Simulation summary

Ba2Bi2O5 (space group P21/c), (100) surface; r²SCAN+rVV10; valence band maximum below the vacuum level: 5.00 eV
(11-20)-oriented ordered Cd<sub>0.5</sub>Zn<sub>0.5</sub>Te<sub>0.5</sub>S<sub>0.5</sub> surface (space group R3m); r2SCAN; valence band maximum below the vacuum level: 5.12 eV
barium magnesium fluoride (Ba<sub>2</sub>Mg<sub>3</sub>F<sub>10</sub>) (space group C2/m), (100) surface; r2SCAN; valence band maximum below the vacuum level: 8.06 eV
α-VO(TeO3) (space group P21/c), (010) surface, ending in O over V, Te and O, from the bulk band edges; r²SCAN+U; valence band maximum below the vacuum level: 6.56 eV
(31-42)-oriented Sr<sub>6</sub>YRh(BO<sub>3</sub>)<sub>6</sub> surface (space group R-3), Sr (out of Sr<sub>2</sub>BO) termination above O, half a plane of O, half a plane of O, SrBO (out of Sr<sub>2</sub>BO) and SrB<sub>2</sub>O<sub>3</sub>, from the bulk band edges; HSE06; valence band maximum below the vacuum level: 5.91 eV
sodium copper arsenide (Na<sub>2</sub>CuAs) (space group Cmcm), (110) surface, Na termination above As, from the bulk band edges; HSE06; valence band maximum below the vacuum level: 3.18 eV
(110)-oriented Tl<sub>2</sub>ReCl<sub>2</sub>Br<sub>4</sub> surface (space group C2/m), 23.0 Å thin film; HSE06 (remark: not the ground state); valence band maximum below the vacuum level: 6.67 eV
(100)-oriented Ca<sub>2</sub>Ge<sub>7</sub>O<sub>16</sub> surface (space group P-4b2), O termination above O and Ge, from the bulk band edges; HSE06; valence band maximum below the vacuum level: 9.01 eV
titanium tungsten oxide (TiWO<sub>5</sub>) (space group Cm), (010) surface, 7.6 Å thin film; PBEsol; valence band maximum below the vacuum level: 6.99 eV
RbZnP (space group P63/mmc), (11-20) surface, 6.1 Å film; HSE06; valence band maximum below the vacuum level: 4.06 eV
rubidium manganese oxide (RbMnO<sub>2</sub>) (space group P-1), (010) surface; r2SCAN; valence band maximum below the vacuum level: 2.43 eV
(101)-oriented ordered ZnSn<sub>0.5</sub>Si<sub>0.5</sub>P<sub>2</sub> surface (space group I-4), P termination above Zn, from the bulk band edges; HSE06; valence band maximum below the vacuum level: 5.55 eV
(11-1)-oriented ordered BeSnAs<sub>1.5</sub>P<sub>0.5</sub> surface (space group C2), As termination above Sn, from the bulk band edges; HSE06; valence band maximum below the vacuum level: 5.36 eV
magnesium indium tin nitride (MgIn<sub>2</sub>SnN<sub>4</sub>) (space group I-42m), (102) surface; r2SCAN; valence band maximum below the vacuum level: 5.02 eV
(001)-oriented stannite CZGS surface (space group I-42m), half a plane of Cu termination above 2 S, from the bulk band edges; r2SCAN; valence band maximum below the vacuum level: 4.76 eV
Y<sub>2</sub>CBr<sub>2</sub> (space group R-3m), 2D form, 2L; r²SCAN+D3(BJ)-ATM; valence band maximum below the vacuum level: 5.87 eV
(11-20)-oriented Ni<sub>2</sub>InSbO<sub>6</sub> surface (space group R3), O termination above O and O, from the bulk band edges; r²SCAN+U; valence band maximum below the vacuum level: 7.74 eV
magnesium zinc telluride (MgZn<sub>2</sub>Te<sub>3</sub>) (space group Imm2), (010) surface; r2SCAN; valence band maximum below the vacuum level: 5.77 eV
LaTaO4 (space group C2/c), (010) surface, ending in 2 O over La, from the bulk band edges; r2SCAN; valence band maximum below the vacuum level: 7.16 eV
Sc2SeS2 (space group Immm), (011) surface; r²SCAN+rVV10; valence band maximum below the vacuum level: 6.20 eV
lanthanum rhodium fluoride (LaRhF<sub>6</sub>) (space group R-3), (01-12) surface, F termination above 2 F, from the bulk band edges; HSE06; valence band maximum below the vacuum level: 7.72 eV
InTaF6 (space group Fm-3m), (110) surface, ending in 2 F over InTaF2, from the bulk band edges; r2SCAN; valence band maximum below the vacuum level: 7.50 eV
CaTa2O6 (space group Pnma), (201) surface; r2SCAN; valence band maximum below the vacuum level: 6.25 eV
barium niobium oxide (Ba<sub>2</sub>Nb<sub>2</sub>O<sub>7</sub>) (space group P-1), (010) surface; r2SCAN; valence band maximum below the vacuum level: 6.78 eV